{"formula": "Al2Ga4N4SbP", "sg": "Cm", "case": "(100) biaxial strain, ε∥ = +3%, ε⊥ = 0", "xc": "r2SCAN", "lowest optical phonon at the zone centre (negative if imaginary) [cm⁻¹]": 98.21}
{"formula": "Cu2AgRu", "sg": "Pmm2", "xc": "PET-OMAD-S (machine-learned potential)", "lowest optical phonon at the zone centre (negative if imaginary) [cm⁻¹]": 76.71}